First-principles data

According to DFT (r2SCAN), Sc4MnRu (Pmmn) has a unit cell volume of 241.0 Å³, a number of formula units Z of 2 and a volume per atom of 20.08 Å³.
According to DFT-PBEsol, TiHfGe2Si2 (#5) has a cell volume V (12 atoms) of 187.4 Å³ and a volume per atom of 15.62 Å³.